Computed values

a-Si0.62Al0.38O0.724N0.724 by r2SCAN+rVV10 (remark: a learned potential made the glass) => vibrational entropy at 300 K 1.42 k_B per atom, zero-point vibrational energy 103 meV atom⁻¹